Simulation summary

With MACE-MPA-0 (machine-learned potential), we obtain for Co4Ni3Al (P2/m) a ΔE_f of -0.1 eV atom⁻¹.

With r2SCAN, we obtain for ordered ZrAgSi1.25Ge0.75 (I-42m, No. 121) a ΔE_f of -0.4 eV atom⁻¹.

Calculations on CrFeNi2 (P4/mmm, No. 123) with r2SCAN yield a CIELAB lightness L* of 86, a color coordinate a* of -1, a b* of 2 and a colour coordinate C* (CIELAB) of 2.

With r2SCAN, we obtain for MgAl8 (I4/mmm, No. 139) a distance between nearest aluminum atoms of 2.81 angstrom and a d_NN(Mg–Al) of 2.88 angstrom.

Calculations on a two-dimensional (2D) nanosheet of InSb2Te4 (bilayer, parallel stacking, Te over Te) with optPBE-vdW yield an interlayer binding energy of the bilayer of 0.217 J m⁻².

With r2SCAN, we obtain for Ba5HfN4F2 (Amm2, No. 38) a longitudinal e_max of 0.77 C/m², an effective d_33 along the optimum direction of 19.7 pC/N, a largest shear piezoelectric strain coefficient of 39.3 pC/N, an unsigned hydrostatic piezo coefficient d_h of 4.1 pC/N, a maximum g_33 over all directions of 125 mV m/N and a (k_t²)_max of 4.9 %.

With r2SCAN, we obtain for Ni21Sb2P6 (Fm-3m) a reflectivity at 450 nm of 49 %, a reflectivity at 550 nm of 50 %, a reflectivity at 633 nm of 47 % and a reflectivity at 650 nm of 47 %.

Calculations on CoRh2Pt9 (P4/mmm, No. 123) with r2SCAN yield an average Bader volume of Co of 9.7 Å^3, an average Bader volume of Rh of 13.4 Å^3 and an average Bader volume of Pt of 15.6 Å^3.

With PBEsol, we obtain for Sn7S5Se2 (R-3m, No. 166) a ΔE_f of -0.5 eV atom⁻¹.

With vdW-DF-cx, we obtain for Ag2PdF3Br (Amm2, No. 38) a ΔE_f of -0.8 eV atom⁻¹.

With vdW-DF2, we obtain for AgSb2Cl12 (P-1) a DOS near E_F (about ±0.4 eV) of 0.581 states/eV per atom.

Calculations on magnesium diazide (Fddd, No. 70) with HSE06 yield a calculated electronic band gap of 5.6 eV.